Compound; Space group; Case; Functional; Result
Ni5Cu7; Cmmm; -; r²SCAN; "magnetisation 0.20 T; spin polarisation at Fermi level -49 %"
Ag2Au8Si; Imm2; -; r²SCAN; formation energy -0.01 eV/atom
CoAuAgIn; I-4m2; -; LDA; calculated band gap 0.00 eV
YV6Sn6; P6/mmm; -; r²SCAN; "mean Bader basin volume (Y) 15.4 Å³; mean Bader basin volume (V) 13.1 Å³; mean Bader basin volume (Sn) 24.3 Å³"
SrCuSF; P4/nmm; nitrogen atom occupying a sulfur lattice site (N_S), under the most favorable growth conditions for the defect; r2SCAN with HSE06 band edges; formation energy with Fermi level in mid gap 3.63 eV
Cu3MnSe4; I-42m; -; r²SCAN; "states at the Fermi level per eV per atom of its element (Cu 3d) 0.58; states at the Fermi level per eV per atom of its element (Mn 3d) 0.50; states at the Fermi level per eV per atom of its element (Se 4p) 0.74"
X2-Lu2SiO5; -; (001) slab, terminated by Lu over O, from the bulk band edges; r²SCAN; surface electron affinity 0.13 eV
Fe2NiPb; F-43m; -; r²SCAN; "density of states within about 0.2 eV of the Fermi level 0.488 states/eV per atom; mean Fermi velocity 4.884 10⁵ m/s; spin polarisation near the Fermi level -28.82 %; largest spin moment on one atom 3.042 μB"
DyZnGa; P6_3/mmc; (10-12) slab; r²SCAN; work function 3.53 eV
InGaAs2(001) [zincblende (100)] covered by CdSnP2(100), fit 3; -; -; r2SCAN+rVV10; shortest distance across 2.34 Å
CaScCu2Pb2; P-3m1; -; HSE06; lowest optical phonon at the zone centre (negative if imaginary) 54.04 cm⁻¹
Bi6RuO12; P-1; -; r²SCAN; net magnetic moment 0.00 μB/atom